compound	space group	theory	result
Y$_{10}$Sn$_{3}$As$_{3}$	P-62m, hexagonal	r2SCAN	nearest neighbours (Y–As) 2.94 Å; nearest neighbours (Y–Sn) 3.00 Å; nearest neighbours (Y–Y) 3.09 Å
Ta$_{4}$Nb$_{5}$Pd$_{2}$	P-1, triclinic	r2SCAN	nearest neighbours (Nb–Nb) 2.79 Å; nearest neighbours (Pd–Pd) 2.79 Å; nearest neighbours (Ta–Ta) 2.79 Å